Task: estimate the DFT-r2SCAN result for Pd4BiSe (Imma).
Answer: unscreened plasma energy of free electrons 3.68 eV, least unscreened plasma energy over polarisations 2.91 eV, lowest plasmon 15.31 eV, plasmonic quality −ε1/ε2 at 633 nm 0.19, sunlight absorbed by an opaque piece 41 % and daylight through a 10 nm film 27 %

Task: estimate the DFT-r2SCAN result for La4Nd2O9 (C2/m).
Answer: shear modulus 45 GPa and Young's modulus 119 GPa

Task: estimate the TM result for PtIrCu2 (Fm-3m).
Answer: volume 12.9 Å³/atom

Q: What does DFT-r2SCAN give for V3ZnC2 (P63/mmc)?
A: The theoretical band gap is 0.00 eV.

Q: What does DFT-r2SCAN give for L10 TiIr(1 0 1) (outermost layer TiIr, subsurface TiIr)?
A: The surface energy is 1.85 J/m2.

Q: What does DFT-r2SCAN give for ZnS (P3m1)?
A: The energy above hull is 0.0 meV/atom, the cohesive energy is 3.19 eV/atom and the density is 4.13 g/cm³.
Measurements on ZnS (phase not stated) find a density of 4.04 g/cm³. Measurements on ZnS (zinc blende, F-43m) find a cohesive energy of 609 kJ/mol.

Task: estimate the DFT-r2SCAN result for Y3InGe2 (Pnma).
Answer: electrons per atom (filled shells, Ge 4s) 1.3, band centre from the Fermi level (filled shells, Ge 4s) -8.65 eV, electrons per atom (filled shells, Ge 4p) 3.1 and band centre from the Fermi level (filled shells, Ge 4p) -2.49 eV

Q: What does r2SCAN+rVV10 give for Cs2LiRuCl6 (P-3m1)?
A: The rms displacement at 298 K (Cs, c) is 0.173 Å, the rms displacement at 298 K (Cs, perpendicular to c) is 0.146 Å, the rms displacement at 298 K (Li, c) is 0.144 Å, the rms displacement at 298 K (Li, perpendicular to c) is 0.188 Å, the rms displacement at 298 K (Ru, c) is 0.112 Å and the rms displacement at 298 K (Ru, perpendicular to c) is 0.115 Å.

Q: What does DFT-r2SCAN give for LaCoNiAs2 (P4/nmm) (remark: metallic, and in good metals electrons carry most of the heat)?
A: The electronic thermal conductivity by Wiedemann Franz at 300 K is 20 W/(m K), the bulk over shear modulus is 2.02, the longitudinal sound speed is 5.18 km/s, the transverse sound speed is 2.83 km/s, the mean sound speed is 3.16 km/s, the Debye temperature is 367 K and the minimum lattice thermal conductivity is 0.92 W/(m K).

Q: What does DFT-r2SCAN give for Ga6Al (P4/mmm)?
A: The width of hyperbolic range is 0.00 eV and the mean interband ε2 from 800 to 2500 nm is 94.

Q: What does r2SCAN+U give for Cu3ZnF7 (R3m)?
A: The formation energy is -1.82 eV/atom.

Task: estimate the r2SCAN+rVV10 result for EuMn2Sb2 (P-3m1).
Answer: net magnetic moment 1.40 μB/atom

Task: estimate the DFT-r2SCAN result for CuHPO4 (R-3) (temperature: 300 K).
Answer: median speed (heat carriers) 2.9 km/s and median lifetime (heat carriers) 11 ps

Q: What does DFT-r2SCAN give for La2Sc2In2O (I4/mmm)?
A: The nearest neighbours (Sc–O) is 2.27 Å, the nearest neighbours (La–O) is 2.76 Å and the nearest neighbours (Sc–In) is 3.09 Å.

Task: estimate the DFT-r2SCAN result for Na2SnO3(1 3 -3) (C2/c) (outermost layer O, subsurface Na2SnO, from the bulk band edges).
Answer: surface electron affinity 2.32 eV

Task: estimate the r2SCAN shifted to the HSE06 gap result for CsKGeF6 (P312).
Answer: refractive index at 589 nm (across c) 1.37 and refractive index at 589 nm (along c) 1.36

Task: estimate the r2SCAN with HSE06 band edges result for an interstitial hydrogen atom in hexagonal CrSi2.
Answer: unpaired electrons (charge +1) 0.00 and unpaired electrons (charge 0) 1

Task: estimate the HSE03 result for La4Au2Zn3Ag3 (Fmm2).
Answer: density of states within about 0.4 eV of the Fermi level 0.642 states/eV per atom

Q: What does r2SCAN+U give for PrMnGeO5 (P-1)?
A: The field gradient Vzz (Ge) is -4.29 ×10²¹ V/m², the field gradient's asymmetry (Ge) is 0.98, the quadrupole coupling size (Ge) is 20.3 MHz and the highest NQR line (Ge) is 3.11 MHz.

Q: What does DFT-r2SCAN give for NiRh2S4 (Fd-3m)?
A: The vibrational free energy (50 K) is 44 meV/atom, the vibrational free energy (100 K) is 42 meV/atom, the vibrational free energy (200 K) is 30 meV/atom, the vibrational free energy (298 K) is 8 meV/atom, the vibrational free energy (600 K) is -99 meV/atom and the vibrational free energy (1000 K) is -300 meV/atom.

Q: What does r2SCAN+rVV10 give for the hexagonal Nb5N6(0001)/cubic LaRu2(111) interface?
A: The work of separation is 4.13 J/m², the shortest distance across is 2.33 Å and the contact potential is 0.592 eV.

Q: What does r2SCAN+rVV10 give for rocksalt LiI?
A: The energy above hull is 0.0 meV/atom, the cohesive energy is 2.90 eV/atom, the density is 4.19 g/cm³ and the formation energy with spin-orbit coupling is -1.350 eV/atom.
When LiI (Fm-3m) is measured, the cohesive energy is 128 kcal/mol (six-coordinate structure), the density is 4.08 g/cm³ (cubic) and the formation enthalpy is -64.6 kcal/mol (NaCl type, 298 K).

Q: What does DD-r2SCANH with spin-orbit coupling give for dolomite-type SrSn(BO3)2 (R-3)?
A: The theoretical band gap is 7.74 eV.

Q: What does DFT-r2SCAN give for the (001) surface of Pd5Se (C2/m) (ending in half a plane of Se over Pd)?
A: The tensile surface stress averaged over directions is 2.5 N/m.

Q: What does r2SCAN+rVV10 give for Hg3Se2Cl2(2 1 1) (I213)?
A: The surface energy is 0.44 J/m2.

Q: What does r2SCAN+rVV10 give for AuS (C2/m)?
A: The electrons per atom (filled shells, Au 5d) is 9.3, the band centre from the valence band top (filled shells, Au 5d) is -3.64 eV, the electrons per atom (filled shells, S 3p) is 4.5 and the band centre from the valence band top (filled shells, S 3p) is -3.45 eV.

Task: estimate the WC result for SrLi3 (Pm-3m).
Answer: density of states within about 0.4 eV of the Fermi level 0.827 states/eV per atom

Task: estimate the DFT-PBEsol result for Zr2Al (I4/mcm).
Answer: lowest optical phonon at the zone centre (negative if imaginary) 86.70 cm⁻¹

Task: estimate the r2SCAN+rVV10 result for Cs3Rb2H5 (C2/m).
Answer: energy above hull 66 meV/atom, cohesive energy 1.79 eV/atom and density 3.26 g/cm³

Q: What does DFT-r2SCAN give for Pd14AgSn (P4/mmm)?
A: The field gradient Vzz (Ag) is 0.25 ×10²¹ V/m², the field gradient's asymmetry (Ag) is 0.00, the field gradient Vzz (Sn) is -1.34 ×10²¹ V/m² and the field gradient's asymmetry (Sn) is 0.00.

Q: What does r2SCAN + spin-orbit coupling give for valence-band holes in Mg2ZnF6 (Pnnm) (remark: The holes are so heavy that they may hop rather than move in bands, which the calculation assumes)?
A: The highest power factor over relaxation time (300 K) is 10 ×10¹⁰ W/(m K² s), the highest power factor over relaxation time (600 K) is 8.4 ×10¹⁰ W/(m K² s) and the highest power factor over relaxation time (900 K) is 6.5 ×10¹⁰ W/(m K² s).

Task: estimate the DFT-r2SCAN result for Zr3RhN (Cmcm).
Answer: volume 16.9 Å³/atom